DFT results

Within r2SCAN, hexagonal InO19Ta7 (P-6c2) is found to have a magnetic moment per atom of 0.00 Bohr magnetons per atom.
Within r²SCAN and r²SCAN+rVV10, monoclinic GeSe3Sr (C2/m) is found to have a static dielectric constant of 12.2.
A neutral nickel vacancy in orthorhombic GeNi2 (4c site (0.17, 0.25, 0.56), under Ni-rich conditions) was studied in r2SCAN, where its unrelaxed E_form equals 0.73 eV and its change in total magnetic moment equals 0.0 Bohr magnetons.
hexagonal C2Cr4GaIn (P-6m2) was studied in r2SCAN, where its B0 equals 121 GPa.
the (010) orthorhombic CuHfRbS3 surface (Cmcm) was studied in r2SCAN, where its E_vac − E_VBM equals 1.66 eV.
Within rVV10, monoclinic C6H4Br2S (P21/c) (pressure: 1 GPa) is found to have a mh* (harmonic average over directions) of 2.150 m_e.
Within HSE06, rhombohedral La2NSe (R3m) is found to have a theoretical VBM–CBM gap of 0.00 eV.
UO2(SeO3) (P21/m) was studied in r²SCAN+rVV10 shifted to the HSE06 gap, where its n(0) equals 1.94, its electronic part of the relative permittivity (εel) equals 3.75, its real part of the complex refractive index at 589 nm equals 1.98, its long-wavelength Δn equals 0.057, its optical birefringence at 589 nm equals 0.065 and its Abbe coefficient equals 31.
Within r2SCAN, HfTi3Rh6 (P21/m) is found to have a N(EF) with SOC of 0.56 per eV per atom and a cohesive energy including spin-orbit coupling of 6.00 eV atom⁻¹.
orthorhombic Ba3Se7Th (Imm2) was studied in r²SCAN+rVV10, where its shortest Se–Se distance equals 2.38 angstrom, its Th–Se nearest-neighbor distance equals 2.94 angstrom and its Ba–Se nearest-neighbor distance equals 3.28 angstrom.
hexagonal Pd3Sc (P63/mmc) was studied in r2SCAN, where its CIELAB lightness L* equals 80, its a* value equals -5, its CIE b* equals -1 and its C*ab equals 5.
hexagonal FeI3O9 (P63) was studied in r2SCAN, where its upper limit of the phonon spectrum equals 841 cm-1, its highest Γ-point LO phonon wavenumber equals 841 cm-1, its arithmetic mean of the phonon frequencies equals 346 cm-1, its ΘD from the first moment of the phonon DOS equals 664 K, its largest phonon band gap equals 175 cm-1 and its E_ZPE equals 64.4 meV atom⁻¹.
Within r²SCAN+rVV10, rhombohedral Ba3MgS6U (R-3c) is found to have a depth of the other spin channel's band edge below the valence band maximum of 1.35 eV and a spin splitting between the conduction band edges of 0.63 eV.
Within r2SCAN, tetragonal AuRu3Sc4 (P4/mmm) is found to have a real part of the relative permittivity at 633 nm of -3.5 and an ε2 at 633 nm of 14.
Within r2SCAN, dolomite-type MgCdC2O6 (R-3) (-4.5% uniaxial strain along [11-20], other dimensions held) is found to have a ΔE vs. the undeformed cell of 17.96 meV atom⁻¹ and a σ (uniaxial, tension positive) of -12.33 GPa.
Within r2SCAN, monoclinic AuCa3Si2 (P21/c) is found to have a resistivity × MFP, worst axis of 157 ×10⁻¹⁶ Ω m².
Within r²SCAN with HSE06 band edges, tellurium replacing arsenic in tetragonal As2Mg (I4122) (under the most favorable growth conditions for the defect) is found to have a defect formation energy ΔHD,q (q = +1, EF = EV) of 0.25 eV, a defect formation energy ΔHD,q (q = 0, EF = EV) of 1.61 eV, a defect formation energy ΔHD,q (q = -1, EF = EV) of 3.11 eV, a defect formation energy ΔHD,q (q = -2, EF = EV) of 5.14 eV and a defect formation energy ΔHD,q (q = -3, EF = EV) of 6.89 eV.
Ba0.34Ti0.07Te0.59Ox glass was studied in r²SCAN+rVV10 (remark: a learned potential made the glass), where its dens. equals 5.19 g cm⁻³.
La2Pd3P (Fmmm) was studied in r2SCAN, where its resistivity × MFP, worst axis equals 81.5 ×10⁻¹⁶ Ω m².
Within HSE06, migration of the copper interstitial in ordered zinc-blende As2GaIn (+1 charge state) (remark: The lowest form's or the saddle's largest moves, in the smaller cell and then in HSE06, add up to over 0.8 Å, so HSE06's value is less sure) is found to have a (0 0 1) in-plane migration barrier of 0.38 eV.
Within r²SCAN+D3(BJ), rhombohedral S8TaZr3 (R-3m) is found to have an a-axis length of 7.180 angstrom and a c-axis length of 17.88 angstrom.
orthorhombic BCoMo (Pnma) was studied in r²SCAN+rVV10, where its ΔHf equals -0.39 eV atom⁻¹.
amorphous Ti0.7Nb0.3O2.15 on a GaAs substrate was studied in dielectric-dependent PBE0 (remark: a learned potential made the glass; this method failed its lab check), where its theoretical insulator bandgap Eg equals 5.046 eV.
Within r²SCAN+U+rVV10, pakhomovskyite (Co3(PO4)2·8H2O) is found to have an E_above_hull of 0.0 meV atom⁻¹ and a mass per unit volume of 2.91 g cm⁻³. In experiments on it, the density is 2.77 g/cm³ (powder, 298 K).
Within HSE06, monoclinic Al2SeTe2 (Cc) is found to have a theoretical minimum vertical gap between the valence and conduction bands of 2.92 eV and a theoretical energy gap including spin-orbit interaction of 2.69 eV.
cubic CdO2 was studied in r2SCAN, where its electron density-of-states effective mass equals 9.4 m_e, its Nc at 300 K equals 7.2e+20 cm^-3, its CB1–CB2 separation equals 1.11 eV, its mh* equals 1.2 m_e, its hole DOS effective mass equals 2.6 m_e and its valence-band effective DOS at 300 K equals 1.1e+20 cm^-3.
BaGa2GeSe6 (P1) was studied in HSE06, where its theoretical VBM–CBM gap equals 2.78 eV. When BaGa2GeSe6 (R3) is measured, the band gap is 2.81 eV.
hexagonal AsLi3 (P63/mmc) was studied in HSE06 with spin–orbit coupling, where its relaxation-time-normalized electrical conductivity of the undoped crystal parallel to the a axis at 600 K equals 0.00013 ×10¹⁸ per Ω m s, its relaxation-time-normalized electrical conductivity of the undoped crystal parallel to the a axis at 900 K equals 0.0080 ×10¹⁸ per Ω m s, its relaxation-time-normalized electrical conductivity of the undoped crystal parallel to the c axis at 600 K equals 0.00013 ×10¹⁸ per Ω m s and its relaxation-time-normalized electrical conductivity of the undoped crystal parallel to the c axis at 900 K equals 0.0084 ×10¹⁸ per Ω m s.
Within r2SCAN, the Ge 3d core level of orthorhombic GeNbNi (Pnma) (reference: germanium, in space group 227) is found to have a binding energy relative to the Fermi level of 28.40 eV, a shift in binding energy of -0.96 eV, an initial-state core-level shift of -0.71 eV and a screening contribution to the core-level shift of -0.25 eV.
monolayer InSe stacked on monolayer SnS2 was studied in r²SCAN+rVV10, where its binding energy between the layers equals 11.9 meV/Å^2, its d_int equals 3.45 angstrom and its interface dipole Δ equals -0.00354 eV.
hexagonal AgCuIn2 (P-6m2) was studied in HSE06, where its electronic DOS in a window of about ±0.2 eV centered on the Fermi energy equals 0.265 states/eV per atom.
Within r2SCAN, the (11-20) rhombohedral RbS2Sc surface (R-3m) (5.7 Å thick film) is found to have an E_vac − E_VBM of 4.30 eV.